Computed values

GGA-PBE predicts that Cs<sub>2</sub>PtP<sub>2</sub> in Cmcm has a unit-cell volume (Z = 4) of 664.6 Å³ and a volume per atom of 33.23 Å³.